With PBEsol, at 300 K with vibrations, we obtain for Na12BeTe3F8 (space group I-43m) a finite-temperature volume V at 300 K (DFT-PBEsol, vibrations included) of 18.06 Å^3/atom.

Calculations on rhombohedral Tl3Au4 (space group R-3m, No. 166) with PBEsol, at 300 K with vibrations yield a finite-temperature volume V at 300 K (DFT-PBEsol, vibrations included) of 22.25 Å^3/atom.